Bi2NiO6 (No. 136); r2SCANh; unit cell volume: 223.0 Å³; number of atoms in the cell: 18
Li2Cd2PSb (R3m); DFT-LDA; unit-cell volume (hexagonal axes): 370.1 Å³; number of atoms in the cell: 18; volume per atom: 20.56 Å³
ClF5Si2 (No. 107); DFT-LDA (remark: doubtful: it relaxed to a cell whose proportions differ from the given one's by over 8%); cell volume (Z = 2): 282.6 Å³
α-OSn (No. 129); DFT-LDA; unit cell volume (Z = 2): 67.69 Å³
B2 OsTi; r²SCAN; cell volume V: 29.31 Å³; number of atoms in the cell: 2; volume per atom: 14.65 Å³
CdIn4MnRh6 (No. 65); r²SCAN; unit cell volume (Z = 2): 386.7 Å³
AlFeRu2 (No. 123); r²SCAN; cell volume V (Z = 1): 52.52 Å³
C8H7NO4S (P-1); r2SCAN+rVV10; cell volume V: 411.2 Å³; number of formula units Z: 2
HfS4Zr (No. 15); r2SCAN+D3(BJ); volume of the conventional unit cell: 541.0 Å³; number of formula units Z: 4
BiHgP (No. 156); r2SCAN+rVV10; cell volume (3 atoms): 77.07 Å³
MoNbTa4 (No. 2); r²SCAN; unit cell volume (6 atoms): 105.7 Å³
BV2 (No. 140); r²SCAN; volume of the unit cell: 124.8 Å³; number of atoms in the cell: 12
Br2Cl4HfRb2 (No. 87); PET-OMat-S+D3(BJ) (machine-learned potential); conventional cell volume: 553.2 Å³; number of atoms in the cell: 18; volume per atom: 30.73 Å³
ordered Sr0.5Ca1.5IrAgN (No. 69); GGA-PBEsol; unit-cell volume (40 atoms): 778.6 Å³
Cu2O4PdZn (No. 15); r²SCAN; volume of the conventional unit cell: 365.1 Å³; number of atoms in the cell: 32
GaPt2Sn3Sr2 (No. 1); GGA-PBEsol; conventional cell volume (Z = 1): 188.0 Å³
B2Ho (No. 191); BLYP; unit cell volume (3 atoms): 36.78 Å³
AlNi (C2/m); r²SCAN; volume of the conventional unit cell: 252.3 Å³; number of formula units Z: 10
YPt2Si (Pnma); GGA-PBEsol; volume of the unit cell (Z = 4): 273.2 Å³
Pt3Ta (No. 221); MACE-MPA-0 (machine-learned potential); unit-cell volume (4 atoms): 63.45 Å³
CuLaSc2 (No. 99); HSE; unit cell volume: 99.40 Å³; number of atoms in the cell: 4; volume per atom: 24.85 Å³
GeRh2SiSr2 (No. 99); PET-OMat-S (machine-learned potential); volume of the conventional unit cell: 149.6 Å³; number of formula units Z: 1
Ba4SbTe2I (F222); GGA-PBEsol (remark: doubtful: it relaxed to a cell whose proportions differ from the given one's by over 8%); cell volume: 1350 Å³; number of formula units Z: 4; volume per atom: 42.18 Å³
Cu2S4Sc (No. 164); r²SCAN; volume of the conventional unit cell: 130.5 Å³; number of atoms in the cell: 7
NiSbZr (No. 62); r²SCAN; cell volume: 213.6 Å³; number of formula units Z: 4
CoCu3Pd2Sn6 (No. 156); GGA-PBEsol; unit cell volume (12 atoms): 221.0 Å³; volume per atom: 18.42 Å³
EuGeKS4 (No. 4); r2SCAN+rVV10; unit cell volume: 358.0 Å³; number of formula units Z: 2; volume per atom: 25.57 Å³
C2TaZr2 (No. 15); r²SCAN; cell volume: 295.6 Å³; number of formula units Z: 4
C16H8F3NS3 (P-1); r2SCAN+rVV10; unit-cell volume: 701.2 Å³; number of formula units Z: 2
MgPtSn (No. 131); r²SCAN; cell volume V: 250.2 Å³; number of formula units Z: 4; volume per atom: 20.85 Å³
NiAs-type MoN (P63/mmc); GGA-PBE; unit cell volume: 40.24 Å³; number of formula units Z: 2
MgAl2SnO6 (R3); GGA-PBEsol; unit cell volume (hexagonal axes, Z = 3): 293.0 Å³; volume per atom: 9.766 Å³